NbBPb2 [R3m] / PET-OMat-S (machine-learned potential) (remark: doubtful: it relaxed to a cell whose proportions differ from the given one's by over 8%) / cell volume V (hexagonal axes, 12 atoms): 292.6 Å³
CdCo3Ge2 [P6/mmm] / DFT-LDA / cell volume V: 83.15 Å³ / number of formula units Z: 1
rhombohedral Bi [R-3m] / GGA-PBEsol / cell volume (hexagonal axes, 6 atoms): 206.3 Å³ / volume per atom: 34.38 Å³
AuCuInGaTe4 [I-4] / r²SCAN / volume of the conventional unit cell (Z = 2): 482.4 Å³ / volume per atom: 30.15 Å³